{"formula": "MgCoCuO3", "sg": "Pmn21", "xc": "r²SCAN", "unit cell volume [Å³]": 115.3, "number of atoms in the cell": 12}
{"formula": "Hg4LaCd", "sg": "P4/mmm", "xc": "PET-OMAD-S (machine-learned potential)", "cell volume V (Z = 1) [Å³]": 144.2, "volume per atom [Å³]": 24.04}
{"formula": "SrB6", "sg": "Pm-3m", "xc": "optB88-vdW", "unit cell volume [Å³]": 73.66, "number of formula units Z": 1}
{"formula": "La3Cu3Ga", "sg": "Cmcm", "xc": "r²SCAN", "unit-cell volume [Å³]": 636.2, "number of atoms in the cell": 28, "volume per atom [Å³]": 22.72}
{"formula": "TiVO4", "sg": "Amm2", "xc": "r2SCAN+U", "unit cell volume (12 atoms) [Å³]": 122.6}
{"formula": "FeTcF7", "sg": "C2221", "xc": "r2SCAN+U+rVV10", "cell volume V (Z = 4) [Å³]": 436.3}
{"formula": "Ti3PtN", "sg": "Pm-3m", "xc": "r²SCAN", "volume of the unit cell [Å³]": 67.90, "number of formula units Z": 1, "volume per atom [Å³]": 13.58}
{"formula": "wurtzite MgSe", "xc": "PET-OMat-S (machine-learned potential)", "volume of the conventional unit cell (4 atoms) [Å³]": 107.8}
{"formula": "face-centered cubic Au", "xc": "PBEsol", "unit cell volume [Å³]": 68.03, "number of atoms in the cell": 4}
{"formula": "Sb2Se2S", "sg": "C2/m", "xc": "r2SCAN+rVV10", "volume of the unit cell (10 atoms) [Å³]": 261.8, "volume per atom [Å³]": 26.18}
{"formula": "BeTe", "sg": "R-3m", "xc": "rVV10", "cell volume (hexagonal axes, 12 atoms) [Å³]": 285.4}
{"formula": "VMoNi8", "sg": "P4/m", "xc": "PET-OMat-S (machine-learned potential)", "conventional cell volume [Å³]": 113.7, "number of formula units Z": 1}